Computed values

When CuCaO2 [P2_1/m, No. 11] (at 2 GPa) is calculated with DFT-r2SCAN, the maximum distance from Cu to its first-shell neighbors is 1.865 Å and the relative change in volume ΔV/V0 is -2.337 %.